DFT results

We ran r²SCAN+rVV10 on Cs₂BeSnSe₄ (space group No. 70) and found that its E_hull is 28 meV atom⁻¹, its atomisation energy per atom is 3.51 eV atom⁻¹, its density ρ is 4.43 g cm⁻³ and its SOC-corrected formation energy is -1.040 eV atom⁻¹.
We ran r²SCAN on CaRuIrGa₂ (space group No. 129) and found that its Im ε_inter at ħω = 3 eV is 11 and its Im ε_inter at ħω = 5 eV is 5.1.
When Au₆ZnIn (space group No. 123) is calculated with r²SCAN, the Im ε_inter at ħω = 0.5 eV is 30, the Im ε_inter at ħω = 0.75 eV is 9.5, the Im ε_inter at ħω = 1 eV is 6.1, the Im ε_inter at ħω = 1.25 eV is 4.3, the Im ε_inter at ħω = 1.5 eV is 5.6 and the Im ε_inter at ħω = 2 eV is 9.2.
We ran r²SCAN with HSE06 band edges on the Li_Mg defect in MgGe₂O₅ (space group No. 2) (remark: further charges may be stable) and found that its luminescence band width at 300 K for capture of an electron by the defect with charge 0 is 0.71 eV.
We ran r²SCAN on TlSr₂FeO₅ (space group No. 36) and found that its mean-field estimate of the ordering temperature is 507 K, its Weiss temperature θ_W is -510 K, its bandwidth of the spin-wave dispersion is 56 meV and its speed of the fastest magnons is 29 km s⁻¹.
When GaSiTe (space group R-3m) is calculated with r²SCAN+rVV10 and r²SCAN, the frequency ω of the strongest infrared-active mode is 185 cm^-1, the band strength A of the most intense IR absorption is 200 km/mol, the total intensity of the IR-active modes is 221 km/mol and the highest LO frequency of the IR-active modes is 341 cm^-1.
When EuCl₃·6H₂O (space group No. 13) is calculated with r²SCAN+rVV10, the first moment of the normalized europium partial phonon density of states is 121 cm^-1, the first moment of the normalized oxygen partial phonon density of states is 395 cm^-1, the first moment of the normalized hydrogen partial phonon density of states is 1631 cm^-1 and the first moment of the normalized chlorine partial phonon density of states is 137 cm^-1.
We ran r²SCAN on Ba₆ZnIn₂ (space group No. 136) and found that its net magnetic moment μ is 0.03 Bohr magnetons per atom.
When ZnGa₈Al₂ (space group No. 123) is calculated with r²SCAN, the Zn 3d projected DOS at the Fermi level (states/eV per Zn atom) is 0.014, the Ga 4s projected DOS at the Fermi level (states/eV per Ga atom) is 0.11, the Ga 4p projected DOS at the Fermi level (states/eV per Ga atom) is 0.28 and the Al 3p projected DOS at the Fermi level (states/eV per Al atom) is 0.21.
When Ca₂InBiN (space group No. 123) is calculated with r²SCAN, the Im ε_inter at ħω = 3 eV is 11 and the Im ε_inter at ħω = 5 eV is 8.2.
We ran r²SCAN on HfPd₆Au (space group No. 123) and found that its Im ε_inter at ħω = 0.5 eV is 56, its Im ε_inter at ħω = 0.75 eV is 45, its Im ε_inter at ħω = 1 eV is 44, its Im ε_inter at ħω = 1.25 eV is 22, its Im ε_inter at ħω = 1.5 eV is 17 and its Im ε_inter at ħω = 2 eV is 22.
When CaNi3PtB (space group P6/mmm) is calculated with r²SCAN, the ħω_p (intraband, unscreened) is 3.35 eV, the lowest bare plasma energy over all polarisations is 3.07 eV, the lowest plasmon frequency is 8.84 eV, the localized surface plasmon resonance quality factor −ε_1/ε_2 at 633 nm is 0.16, the solar absorptance α_s (opaque) is 42 % and the visible light transmittance of a 10 nm film is 27 %.
We ran r²SCAN+rVV10 with HSE06 band edges on P42/nmc ZrO2(100) on Pnnm FeAs2(010) and found that its valence band step from FeAs₂ to ZrO₂ is -3.26 eV and its conduction band step from FeAs₂ to ZrO₂ is 1.11 eV.
When MnCr₃(PO₄)₆ (space group No. 1) is calculated with r²SCAN+U shifted to the HSE06 gap, the n_∞ is 3.03, the optical dielectric constant is 9.15, the RI at 589 nm is 1.66, the zero-frequency electronic birefringence Δn(0) is 0.257, the birefringence at a wavelength of 589 nm is 0.542 and the optical absorption edge at 1 μm⁻¹ (direct transitions only) is 1.14 eV.
We ran r²SCAN with HSE06 band edges on interstitial N in GaAl2N3 (space group Cc) (remark: further charges may be stable) and found that its transition level ε(+3/+2) measured down from the CBM is 4.43 eV, its transition level ε(+2/+1) measured from the VBM is 0.55 eV, its transition level ε(+2/+1) measured down from the CBM is 4.01 eV, its transition level ε(+1/0) measured from the VBM is 2.28 eV and its transition level ε(+1/0) measured down from the CBM is 2.28 eV.
When W₃Te₄ (space group No. 176) is calculated with r²SCAN, the frequency of the lowest Γ-point optical mode (negative values denote imaginary frequencies) is 47.11 cm^-1.
When Fe₂O(PO₄) (space group No. 109) (transition: Néel) is calculated with HSE06 fit to orders, the mean-field T_N from exchange constants fitted to magnetic orderings in HSE06 is 1068 K, the θ_CW (HSE06, fit to magnetic configurations) is 697 K, the spin-wave bandwidth (HSE06, total-energy mapping) is 283 meV and the spin-wave speed c from a spin model fitted to HSE06 energies of magnetic orderings is 10.1 km s⁻¹.
We ran r²SCAN on Ta₂Co₃P (space group No. 194) and found that its 5d orbital population per Ta atom (occupied states) is 4.1, its centre of gravity of the occupied Ta 5d states with respect to the Fermi energy is -3.01 eV, its 3d orbital population per Co atom (occupied states) is 7.9, its centre of gravity of the occupied Co 3d states with respect to the Fermi energy is -2.26 eV, its 3p orbital population per P atom (occupied states) is 3.7 and its centre of gravity of the occupied P 3p states with respect to the Fermi energy is -5.92 eV.
When Y₃Al₅ (space group No. 63) is calculated with r²SCAN, the real part ε_1 of the complex permittivity for 633 nm light is -1.5 and the imaginary permittivity ε″ at 633 nm is 15.
When interstitial Pd (Pdᵢ) diffusion in tetragonal PdS (ion charge: 2, path: the easiest that leads in all three directions) is calculated with r²SCAN on a learned potential's paths, the E_m (3D) is 0.79 eV.
When the Mo₅Si₃/Si(111) interface, with interfacial Ag is calculated with r²SCAN with HSE06 band edges (remark: this method failed its lab check), the φ_Bn is 0.56 eV and the φ_Bp is 0.56 eV.
We ran r²SCAN on CuSbO₃F (space group No. 2) and found that its net magnetic moment μ is 0.00 Bohr magnetons per atom.
We ran r²SCAN on V₄Mo₃Al (space group No. 123) and found that its V 3d projected DOS at the Fermi level (states/eV per V atom) is 0.57, its Mo 4d projected DOS at the Fermi level (states/eV per Mo atom) is 0.37 and its Al 3p projected DOS at the Fermi level (states/eV per Al atom) is 0.24.
We ran r²SCAN on the (211) surface of Y2Ru (space group I4/mcm) and found that its adsorption energy of the undissociated CH₄ molecule with the r²SCAN meta-GGA is -0.15 eV.
We ran HSE06 with spin–orbit coupling on holes in Mg₅Se₄S (space group No. 71) and found that its (S²σ/τ)_max at T = 300 K is 6.5 ×10¹⁰ W/(m K² s), its (S²σ/τ)_max at T = 600 K is 21 ×10¹⁰ W/(m K² s) and its (S²σ/τ)_max at T = 900 K is 42 ×10¹⁰ W/(m K² s).
When the (001) surface plane of Mg₃NiO₄ (space group No. 123) is calculated with r²SCAN+U, the surface energy per unit area is 1.05 J/m^2.
We ran HSE06 with spin–orbit coupling on the junction between CdS and Cd₀.₅Zn₀.₅S, (001) orientation, at the in-plane lattice constant of GaAs and found that its conduction band step from CdS to Cd0.5Zn0.5S is 0.461 eV, its valence band step from Cd0.5Zn0.5S to CdS is 0.062 eV, its theoretical energy gap of CdS is 2.043 eV and its theoretical energy gap of Cd0.5Zn0.5S is 2.565 eV.
When La₃Cu₃Sb₄ (space group No. 220) is calculated with r²SCAN, the shear modulus G is 49.0 GPa, the modulus of elasticity in tension is 120 GPa, the Poisson ratio (ν) is 0.23, the density ρ is 7.52 g cm⁻³, the bulk modulus (K) is 73.8 GPa and the universal anisotropy is 0.00.
We ran r²SCAN+rVV10 on KSbTe₂S₆ (space group No. 146) and found that its centroid of the occupied Te 5s PDOS (E_VBM = 0) is -11.91 eV, its 5p orbital population per Te atom (occupied states) is 3.1, its 3p orbital population per S atom (occupied states) is 4.7 and its centroid of the occupied S 3p PDOS (E_VBM = 0) is -2.42 eV.
When P4/nmm LaOF(101) on Pnma SnSe(100) is calculated with r²SCAN+rVV10, the work of separation is 0.468 J/m^2, the minimum distance across the interface d_min is 2.24 Å and the interface dipole is -0.882 eV.
When In₄GaAs₄Sb (space group No. 119) (-0.75% biaxial strain in the (001) plane) is calculated with r²SCAN, the frequency of the lowest Γ-point optical mode (negative values denote imaginary frequencies) is 36.27 cm^-1.
We ran r²SCAN on FeBeSi (space group No. 62) and found that its density ρ is 5.36 g cm⁻³, its energy above the convex hull of competing phases is 28 meV atom⁻¹ and its atomisation energy per atom is 4.62 eV atom⁻¹. As measured, FeBeSi (Γ) has a density of 5.13 g/cm³.